Calculated properties

DFT (r2SCAN) predicts that Yb4Ru7Sb6 (Im-3m) has a V$_{zz}$ at the Sb nucleus of 1.26 ×10²¹ V/m², an antimony electric field gradient (EFG) asymmetry parameter of 0.00, a size of the Sb NMR quadrupolar coupling C$_Q$ of 16.5 MHz and a Sb NQR frequency ν$_{NQR}$ (highest line) of 4.96 MHz.
r2SCAN+rVV10 gives orthorhombic Ba2 Pt1 S3 (Immm) a V$_{zz}$ at the Ba nucleus of -4.39 ×10²¹ V/m², a barium electric field gradient (EFG) asymmetry parameter of 0.96, a size of the Ba NMR quadrupolar coupling C$_Q$ of 25.0 MHz and a Ba NQR frequency ν$_{NQR}$ (highest line) of 14.3 MHz.
DFT (r2SCAN) predicts that orthorhombic Cu5 In7 La1 (Imm2) has a V$_{zz}$ at the La nucleus of 1.72 ×10²¹ V/m², a lanthanum electric field gradient (EFG) asymmetry parameter of 0.24, a size of the La NMR quadrupolar coupling C$_Q$ of 8.56 MHz and a La NQR frequency ν$_{NQR}$ (highest line) of 1.82 MHz.
DFT (r2SCAN) predicts that Pd2AgGa2 (P4/mbm) has a V$_{zz}$ at the Pd nucleus of -4.61 ×10²¹ V/m², a palladium electric field gradient (EFG) asymmetry parameter of 0.12, a size of the Pd NMR quadrupolar coupling C$_Q$ of 73.6 MHz, a Pd NQR frequency ν$_{NQR}$ (highest line) of 22.0 MHz, a V$_{zz}$ at the Ag nucleus of 1.43 ×10²¹ V/m² and a silver electric field gradient (EFG) asymmetry parameter of 0.00.
DFT (r2SCAN) predicts that tetragonal Ge1 Ni2 Sb1 Ti2 (I$\bar{4}$2d) has a V$_{zz}$ at the Sb nucleus of 2.14 ×10²¹ V/m², an antimony electric field gradient (EFG) asymmetry parameter of 0.00, a size of the Sb NMR quadrupolar coupling C$_Q$ of 28.1 MHz and a Sb NQR frequency ν$_{NQR}$ (highest line) of 8.44 MHz.
r2SCAN+rVV10 predicts that monoclinic As2 Ce1 Cs2 O6 (C2/m) has a V$_{zz}$ at the Cs nucleus of 12.9 ×10²¹ V/m², a cesium electric field gradient (EFG) asymmetry parameter of 0.00, a size of the Cs NMR quadrupolar coupling C$_Q$ of 1.07 MHz, a Cs NQR frequency ν$_{NQR}$ (highest line) of 0.229 MHz, a V$_{zz}$ at the Ce nucleus of 14.1 ×10²¹ V/m² and a cerium electric field gradient (EFG) asymmetry parameter of 0.03.
DFT (r2SCAN) predicts that orthorhombic Ag3 Sr2 Zn5 (Ibam) has a V$_{zz}$ at the Sr nucleus of -1.05 ×10²¹ V/m², a strontium electric field gradient (EFG) asymmetry parameter of 0.74, a size of the Sr NMR quadrupolar coupling C$_Q$ of 7.76 MHz and a Sr NQR frequency ν$_{NQR}$ (highest line) of 1.23 MHz.
DFT (r2SCAN) gives orthorhombic KCN (Pmmn) a V$_{zz}$ at the N nucleus of -9.06 ×10²¹ V/m², a nitrogen electric field gradient (EFG) asymmetry parameter of 0.03, a size of the N NMR quadrupolar coupling C$_Q$ of 4.48 MHz and a N NQR frequency ν$_{NQR}$ (highest line) of 3.39 MHz.
DFT (r2SCAN) predicts that SrIrGa2 (R-3m) has a V$_{zz}$ at the Sr nucleus of -2.57 ×10²¹ V/m², a strontium electric field gradient (EFG) asymmetry parameter of 0.00, a size of the Sr NMR quadrupolar coupling C$_Q$ of 19.0 MHz, a Sr NQR frequency ν$_{NQR}$ (highest line) of 3.16 MHz, a V$_{zz}$ at the Ga nucleus of 13.0 ×10²¹ V/m² and a gallium electric field gradient (EFG) asymmetry parameter of 0.00.
DFT (r2SCAN) predicts that tetragonal Cs1 K1 Li12 Na2 O16 Si4 (I4/m) has a V$_{zz}$ at the Cs nucleus of 0.26 ×10²¹ V/m², a cesium electric field gradient (EFG) asymmetry parameter of 0.00, a size of the Cs NMR quadrupolar coupling C$_Q$ of 0.022 MHz, a Cs NQR frequency ν$_{NQR}$ (highest line) of 0.005 MHz, a V$_{zz}$ at the K nucleus of 2.27 ×10²¹ V/m² and a potassium electric field gradient (EFG) asymmetry parameter of 0.00.
r2SCAN+rVV10 predicts that monoclinic As2 Ba6 P1 S1 (P2$_1$/c) has a V$_{zz}$ at the S nucleus of -1.38 ×10²¹ V/m², a sulfur electric field gradient (EFG) asymmetry parameter of 0.81, a size of the S NMR quadrupolar coupling C$_Q$ of 2.32 MHz and a S NQR frequency ν$_{NQR}$ (highest line) of 1.28 MHz.
r2SCAN+rVV10 predicts that cubic Al1 Te8 Ti4 (F$\bar{4}$3m) has a V$_{zz}$ at the Al nucleus of -0.58 ×10²¹ V/m², an aluminum electric field gradient (EFG) asymmetry parameter of 0.00, a size of the Al NMR quadrupolar coupling C$_Q$ of 2.07 MHz, an Al NQR frequency ν$_{NQR}$ (highest line) of 0.621 MHz, a V$_{zz}$ at the Ti nucleus of -2.68 ×10²¹ V/m² and a titanium electric field gradient (EFG) asymmetry parameter of 0.71.
DFT (r2SCAN) predicts that hexagonal Au2 Ca1 Sc1 Si2 (P$\bar{6}$m2) has a V$_{zz}$ at the Ca nucleus of -0.02 ×10²¹ V/m², a V$_{zz}$ at the Sc nucleus of 0.48 ×10²¹ V/m², a scandium electric field gradient (EFG) asymmetry parameter of 0.00, a size of the Sc NMR quadrupolar coupling C$_Q$ of 2.58 MHz, a Sc NQR frequency ν$_{NQR}$ (highest line) of 0.552 MHz and a V$_{zz}$ at the Si nucleus of 3.69 ×10²¹ V/m².
DFT (r2SCAN) predicts that MnSc2Se4 (C2/m) has a V$_{zz}$ at the Mn nucleus of -1.67 ×10²¹ V/m², a manganese electric field gradient (EFG) asymmetry parameter of 0.48, a size of the Mn NMR quadrupolar coupling C$_Q$ of 13.3 MHz, a Mn NQR frequency ν$_{NQR}$ (highest line) of 3.83 MHz, a V$_{zz}$ at the Sc nucleus of 0.28 ×10²¹ V/m² and a scandium electric field gradient (EFG) asymmetry parameter of 0.85.
DFT (r2SCAN) predicts that orthorhombic Al3 Y2 Zn1 (Fmmm) has a V$_{zz}$ at the Zn nucleus of 5.02 ×10²¹ V/m², a zinc electric field gradient (EFG) asymmetry parameter of 0.03, a size of the Zn NMR quadrupolar coupling C$_Q$ of 14.8 MHz and a Zn NQR frequency ν$_{NQR}$ (highest line) of 4.44 MHz.
DFT (r2SCAN) gives orthorhombic Au1 La1 O1 Se1 (Cmme) a V$_{zz}$ at the La nucleus of 10.5 ×10²¹ V/m², a lanthanum electric field gradient (EFG) asymmetry parameter of 0.53, a size of the La NMR quadrupolar coupling C$_Q$ of 52.4 MHz, a La NQR frequency ν$_{NQR}$ (highest line) of 10.9 MHz, a V$_{zz}$ at the O nucleus of 0.31 ×10²¹ V/m² and an oxygen electric field gradient (EFG) asymmetry parameter of 0.62.